Computed values

Au2MgO16S4 [No. 43] / r²SCAN / E_f -1.28 eV/atom
Co2TaAl [Fm-3m], (100) surface, ending in TaAl over 2 Co / r²SCAN / E_vac − E_F 4.26 eV
beta-B4O7Sn, substitutional Cl on the O site (Cl_O), site 2a at 0 0.77 0.34, in the growth that favours it most / r²SCAN with HSE06 band edges (remark: further charges may be stable) / formation energy for E_F in the middle of the band gap 3.72 eV
LiNpRh2 [P4/mmm] / r²SCAN / cell volume per atom 16.1 Å^3/atom